Calculated properties

rutile TiO2 (P42/mnm) / PET-MAD-S 1.6 (machine-learned potential) / cell volume V 62.40 Å³ / number of atoms in the cell 6 / volume per atom 10.40 Å³